Q: What does r²SCAN+rVV10 give for MoRhP in Pnma?
A: The unit cell volume (12 atoms) is 161.4 Å³.